DFT-r2SCAN run on cubic RhAsS [P2₁3], T = 300 K finished: 50% thermal conductivity accumulation frequency at 100 nm grain size = 107 cm-1, 90% thermal conductivity accumulation frequency at 100 nm grain size = 177 cm-1
r²SCAN+rVV10 run on HfGeTe₄(010) (Cmc2₁) deposited on RbCaF₃(110) (Pm3̄m) finished: work of separation W_sep = 0.209 J m⁻², shortest nearest-neighbour distance across the interface = 2.73 Å, interface dipole (ID) = -0.0706 eV
DFT-r2SCAN run on orthorhombic NbW₅ [Cmmm] finished: modulus of elasticity in shear = 140 GPa, Young's modulus = 363 GPa
r²SCAN+U run on triclinic Li₂MgCr₃(SO₄)₆ [P1] finished: saturation magnetic polarisation Js = 0.26 T
DFT-r2SCAN run on PdPtZn6 [P4/mmm] finished: spectral width of the hyperbolic regime = 0.00 eV, average imaginary part of the interband relative permittivity (800–2500 nm) = 19
DFT-r2SCAN run on Mg4B6O12Se [I-43m] finished: rms atomic displacement of magnesium per Cartesian direction at 298 K = 0.081 Å, rms atomic displacement of boron per Cartesian direction at 298 K = 0.064 Å, rms atomic displacement of oxygen per Cartesian direction at 298 K = 0.073 Å, rms atomic displacement of selenium per Cartesian direction at 298 K = 0.083 Å
DFT-HSE06 run on trigonal SrMgAg₂In₂ [P3̄m1], (0001) biaxial strain, ε∥ = +1%, ε⊥ = 0 (remark: doubtful) finished: energy difference ΔE with respect to the unstrained lattice = 2.232 meV/atom
DFT-r2SCAN run on β-bismuth trifluoride finished: modulus of elasticity in shear = 37.9 GPa, Young's modulus = 95.5 GPa, Poisson ratio (ν) = 0.26, theoretical density = 8.32 g cm⁻³, B = 65.1 GPa, universal anisotropy index A^U = 0.61; vs experiment: BiF3 (phase not stated): density 8.25 g/cm³ (293 K)
DFT-r2SCAN run on orthorhombic Gd₂Ni₂Al [Immm] finished: Ni–Al nearest-neighbor distance = 2.52 Å, Gd–Ni nearest-neighbor distance = 2.89 Å
r²SCAN+rVV10 run on rhombohedral RaSrBiI [R3m] finished: hole effective mass in the ab plane = 1.8 m_e, mh* along c = 2.7 m_e
r²SCAN+rVV10 run on a-B₀.₃₈₉C₀.₂₈₄N₀.₃₂₆:H (5 at.% H, ρ = 2.925 g/cm³) (remark: a learned potential made the glass; the glass is under strong stress) finished: harmonic lattice specific heat CV at 500 K = 1.34 J/(g K), harmonic lattice specific heat CV at 600 K = 1.51 J/(g K)
r²SCAN+rVV10 run on amorphous Bi40Ta12Te48 oxide (remark: a learned potential made the glass; this method failed its lab check; its conductivities tend to be low) finished: AF thermal conductivity at 600 K = 0.576 W/(m·K)
r²SCAN+U shifted to the HSE06 gap run on monoclinic CuCrV₄O₁₂ [C2] finished: computed offset of the absorption onset above the band gap = 0.09 eV, direct absorption edge (α = 10 μm⁻¹) = 1.64 eV, direct contribution to the absorption coefficient at 589 nm = 16 per μm, ideal PCE at 0.5 μm absorber thickness (direct transitions only) = 29.6 %
DFT-r2SCAN run on tetragonal CFTSe [I4̄2m] finished: Vzz at the Sn nucleus = 1.06 ×10²¹ V/m², ηQ(Sn) = 0.16, Vzz at the Se nucleus = 24.4 ×10²¹ V/m², ηQ(Se) = 0.04
r²SCAN+rVV10 run on KCaInCl4 [I4mm] finished: centroid of the occupied Cl 3p PDOS (E_VBM = 0) = -1.94 eV
r²SCAN + spin-orbit coupling run on trigonal Ba₃CaBi₂O₉ [P3̄m1], electron carriers (remark: The undoped crystal's own electrons and holes change the coefficient by 10 μV/K or more up to 10¹⁸ per cm³ at 600 K and up to 10¹⁹ at 900 K, and the second set's often at heavier doping and lower temperature too. Those values hang on the gap, and on giving electrons and holes the same relaxation time. r2SCAN usually makes a gap too narrow. HSE06 gives these bands a gap of 1.38 eV) finished: thermopower at 600 K for a doping level of 1e+18 cm⁻³ = -360 μV/K, thermopower at 600 K for a doping level of 1e+19 cm⁻³ = -214 μV/K, thermopower at 600 K for a doping level of 1e+20 cm⁻³ = -74 μV/K